HSE06+SOC gives holes in paraelectric LiNbO3 in R-3c a peak τ-scaled power factor σS²/τ at 300 K of 24 ×10¹⁰ W/(m K² s), a peak τ-scaled power factor σS²/τ at 600 K of 46 ×10¹⁰ W/(m K² s) and a peak τ-scaled power factor σS²/τ at 900 K of 60 ×10¹⁰ W/(m K² s).

r2SCAN+SOC predicts that conduction electrons in Ca3W2N6 in I4/mmm (remark: The undoped crystal's own electrons and holes change the coefficient by 10 μV/K or more up to 10²⁰ per cm³ at 300 K, up to 10²¹ at 600 K and up to 10²¹ at 900 K, and the second set's often at heavier doping and lower temperature too. Those values, of which some even have their sign reversed, hang on the overlap, and on giving electrons and holes the same relaxation time. r2SCAN can close a real gap. HSE06 gives these bands no gap) has a peak τ-scaled power factor σS²/τ at 600 K of 0.22 ×10¹⁰ W/(m K² s) and a peak τ-scaled power factor σS²/τ at 900 K of 0.78 ×10¹⁰ W/(m K² s).

r2SCAN+SOC predicts that holes in RhSnTe in P21/c (remark: The undoped crystal's own electrons and holes change the coefficient by 10 μV/K or more up to 10¹⁸ per cm³ at 300 K, up to 10¹⁹ at 600 K and up to 10²⁰ at 900 K, and the second set's often at heavier doping and lower temperature too. Those values hang on the gap, and on giving electrons and holes the same relaxation time. r2SCAN usually makes a gap too narrow. HSE06 gives these bands a gap of 0.49 eV) has a maximum power factor divided by relaxation time at 300 K with a Seebeck coefficient magnitude of at least 100 μV/K of 13 ×10¹⁰ W/(m K² s).

HSE06+SOC predicts that electrons in Lu2MoO6 in C2/c (remark: The electrons are so heavy that they may hop rather than move in bands, which the calculation assumes) has a peak τ-scaled power factor σS²/τ at 300 K of 3.2 ×10¹⁰ W/(m K² s), a peak τ-scaled power factor σS²/τ at 600 K of 3.1 ×10¹⁰ W/(m K² s) and a peak τ-scaled power factor σS²/τ at 900 K of 3.1 ×10¹⁰ W/(m K² s).

r2SCAN+SOC predicts that conduction electrons in trigonal holmium(III) hydride (remark: The undoped crystal's own electrons and holes change the coefficient by 10 μV/K or more up to 10¹⁹ per cm³ at 300 K, up to 10²⁰ at 600 K and up to 10²⁰ at 900 K, and the second set's often at heavier doping and lower temperature too. Those values, of which some even have their sign reversed, hang on the gap, and on giving electrons and holes the same relaxation time. r2SCAN usually makes a gap too narrow. In the DFT code and without spin-orbit coupling, HSE06 gives these bands a gap of 0.18 eV) has a peak τ-scaled power factor σS²/τ at 300 K of 2.4 ×10¹⁰ W/(m K² s), a peak τ-scaled power factor σS²/τ at 600 K of 6.6 ×10¹⁰ W/(m K² s) and a peak τ-scaled power factor σS²/τ at 900 K of 12 ×10¹⁰ W/(m K² s).

HSE06+SOC gives conduction electrons in Rb4Mg3H10 in Cmce a maximum power factor divided by relaxation time at 300 K with a Seebeck coefficient magnitude of at least 100 μV/K of 9.3 ×10¹⁰ W/(m K² s).

HSE06+SOC gives conduction electrons in Sr2Te3O8 in C2/c a peak τ-scaled power factor σS²/τ at 300 K of 12 ×10¹⁰ W/(m K² s).

HSE06+SOC gives conduction electrons in In2Te2S in Imm2 a peak τ-scaled power factor σS²/τ at 300 K of 11 ×10¹⁰ W/(m K² s), a peak τ-scaled power factor σS²/τ at 600 K of 35 ×10¹⁰ W/(m K² s) and a peak τ-scaled power factor σS²/τ at 900 K of 65 ×10¹⁰ W/(m K² s).

r2SCAN+SOC gives holes in AgCuZnSnSe4 in I-4 (remark: The undoped crystal's own electrons and holes change the coefficient by 10 μV/K or more up to 10¹⁸ per cm³ at 300 K, up to 10¹⁹ at 600 K and up to 10²⁰ at 900 K, and the second set's often at heavier doping and lower temperature too. Those values, of which some even have their sign reversed, hang on the gap, and on giving electrons and holes the same relaxation time. r2SCAN usually makes a gap too narrow. HSE06 gives these bands a gap of 0.75 eV) a maximum power factor divided by relaxation time at 300 K with a Seebeck coefficient magnitude of at least 100 μV/K of 10 ×10¹⁰ W/(m K² s).

r2SCAN+SOC predicts that holes in the valence band of YSbF8 in P2_1/m (remark: The holes are so heavy that they may hop rather than move in bands, which the calculation assumes) has a peak τ-scaled power factor σS²/τ at 300 K of 5.5 ×10¹⁰ W/(m K² s), a peak τ-scaled power factor σS²/τ at 600 K of 4.2 ×10¹⁰ W/(m K² s) and a peak τ-scaled power factor σS²/τ at 900 K of 3.4 ×10¹⁰ W/(m K² s).

r2SCAN+SOC gives conduction electrons in chalcopyrite zinc tin diarsenide (remark: The undoped crystal's own electrons and holes change the coefficient by 10 μV/K or more up to 10¹⁸ per cm³ at 900 K, and the second set's often at heavier doping and lower temperature too. Those values hang on the gap, and on giving electrons and holes the same relaxation time. r2SCAN usually makes a gap too narrow. HSE06 gives these bands a gap of 0.71 eV) a maximum power factor divided by relaxation time at 300 K with a Seebeck coefficient magnitude of at least 100 μV/K of 0.59 ×10¹⁰ W/(m K² s).

HSE06+SOC predicts that conduction electrons in ordered Ba0.5Sr0.5Te in R-3m has a peak τ-scaled power factor σS²/τ at 300 K of 10 ×10¹⁰ W/(m K² s), a peak τ-scaled power factor σS²/τ at 600 K of 28 ×10¹⁰ W/(m K² s) and a peak τ-scaled power factor σS²/τ at 900 K of 50 ×10¹⁰ W/(m K² s).

r2SCAN+SOC predicts that conduction electrons in calcium tantalum oxynitride in Pmc2_1 has a peak τ-scaled power factor σS²/τ at 300 K of 16 ×10¹⁰ W/(m K² s), a peak τ-scaled power factor σS²/τ at 600 K of 42 ×10¹⁰ W/(m K² s) and a peak τ-scaled power factor σS²/τ at 900 K of 67 ×10¹⁰ W/(m K² s).

r2SCAN+SOC predicts that holes in the valence band of magnesium dicarbide in P4_2/mnm has a peak τ-scaled power factor σS²/τ at 300 K of 35 ×10¹⁰ W/(m K² s), a peak τ-scaled power factor σS²/τ at 600 K of 77 ×10¹⁰ W/(m K² s) and a peak τ-scaled power factor σS²/τ at 900 K of 96 ×10¹⁰ W/(m K² s).

r2SCAN+SOC predicts that conduction electrons in Si2BAs in I-42d (remark: The undoped crystal's own electrons and holes change the coefficient by 10 μV/K or more up to 10¹⁸ per cm³ at 300 K, up to 10¹⁹ at 600 K and up to 10²⁰ at 900 K, and the second set's often at heavier doping and lower temperature too. Those values hang on the gap, and on giving electrons and holes the same relaxation time. r2SCAN usually makes a gap too narrow. HSE06 gives these bands a gap of 0.58 eV) has a peak τ-scaled power factor σS²/τ at 300 K of 9.6 ×10¹⁰ W/(m K² s), a peak τ-scaled power factor σS²/τ at 600 K of 22 ×10¹⁰ W/(m K² s) and a peak τ-scaled power factor σS²/τ at 900 K of 34 ×10¹⁰ W/(m K² s).

r2SCAN+SOC predicts that holes in the valence band of palmierite-type Ba3Nb2O8 in R-3m has a peak τ-scaled power factor σS²/τ at 300 K of 24 ×10¹⁰ W/(m K² s), a peak τ-scaled power factor σS²/τ at 600 K of 25 ×10¹⁰ W/(m K² s) and a peak τ-scaled power factor σS²/τ at 900 K of 22 ×10¹⁰ W/(m K² s).